First-principles data

Calculations on the sodium plutonium molybdenum nitride Na4Pu3MoN8 (space group Cm, #8) with r²SCAN yield an average volume per atom of 14.0 Å³/atom.